Simulation summary

Formula; Symmetry; System; measured; Functional; Remark; Result
GeTiO₄; Cc, no. 9; (100) in-plane biaxial strain of -2%; -; G0W0+BSE; -; "lowest direct exciton binding energy 2.108 eV; refractive index at 589 nm including excitonic effects 1.726"
sodium trichlorostannate; P1, no. 1; with the lattice vectors of AgSnCl₃; -; G0W0+BSE; -; "lowest direct exciton binding energy 1.100 eV; energy of the first bright exciton 4.168 eV; refractive index at 589 nm including excitonic effects 1.952"
RbBrCl₂; R-3m, no. 166; (0001) in-plane biaxial strain of -1%; -; G0W0+BSE; -; "lowest direct exciton binding energy 2.644 eV; energy of the first bright exciton 4.348 eV"
aluminium niobate; Cmcm, no. 63; -; -; G0W0+BSE; -; "lowest direct exciton binding energy 0.830 eV; refractive index at 589 nm including excitonic effects 1.981"
dibarium germanate; I4/mmm, no. 139; -; Ba2GeO4 (orthorhombic, Pnma): refractive index 1.83 (at 589 nm, least principal value); G0W0+BSE; -; "lowest direct exciton binding energy 0.555 eV; energy of the first bright exciton 4.074 eV; refractive index at 589 nm including excitonic effects 2.115"
CsK₂InCl₆ (cesium potassium indium chloride); R3, no. 146; -; -; HSE06+BSE; -; "lowest direct exciton binding energy 1.991 eV; energy of the first bright exciton 3.818 eV; refractive index at 589 nm including excitonic effects 1.734"
LiNbO3-type ZnTiO3; R3c; -; -; HSE06+BSE; -; "lowest direct exciton binding energy 0.566 eV; energy of the first bright exciton 4.201 eV; refractive index at 589 nm including excitonic effects 2.331"
N; P63/mmc; at 1.5 GPa; N2 (solid) at ambient pressure: refractive index 1.22 (4 K); HSE06+BSE; -; "lowest direct exciton binding energy 5.356 eV; energy of the first bright exciton 7.271 eV; refractive index at 589 nm including excitonic effects 1.454"
SrPbF6; R-3m; on the lattice of SrGeF6; -; HSE06+BSE; -; "lowest direct exciton binding energy 1.481 eV; refractive index at 589 nm including excitonic effects 1.724"
MgYScHfO₆; R3, no. 146; (0001) in-plane biaxial strain of -1.2%; -; HSE06+BSE; -; "lowest direct exciton binding energy 1.011 eV; energy of the first bright exciton 5.462 eV; refractive index at 589 nm including excitonic effects 2.080"
hexagonal gadolinium(III) oxide; P-3m1, no. 164; (11-20) in-plane biaxial strain of +1.6%; unstrained Gd2O3 (C, Ia-3): refractive index 1.977 (at 589 nm); HSE06+BSE; doubtful; "lowest direct exciton binding energy 0.714 eV; refractive index at 589 nm including excitonic effects 2.086"
YScNb₂O₈ (yttrium scandium niobium oxide); I-4, no. 82; -; -; HSE06+BSE; -; "lowest direct exciton binding energy 0.714 eV; energy of the first bright exciton 4.701 eV; refractive index at 589 nm including excitonic effects 2.295"
CaMg₃Ti₄N₈ (calcium magnesium titanium nitride); P1, no. 1; -; -; HSE06+BSE; -; "lowest direct exciton binding energy 0.439 eV; energy of the first bright exciton 3.337 eV; refractive index at 589 nm including excitonic effects 2.701"
Mg₂YAsO₆; R3, no. 146; R3 atomic arrangement with 100% mixed pairs; -; HSE06+BSE; -; "lowest direct exciton binding energy 1.161 eV; energy of the first bright exciton 5.390 eV; refractive index at 589 nm including excitonic effects 1.924"
SrMg₂TeO₆; R-3, no. 148; -; -; G0W0+BSE; -; "lowest direct exciton binding energy 1.290 eV; energy of the first bright exciton 5.843 eV; refractive index at 589 nm including excitonic effects 1.807"
LiAlO2; I-42d; I-4 order; -; HSE06+BSE; doubtful: the result may have an error that comes from the set-up or the analysis; lowest direct exciton binding energy 0.859 eV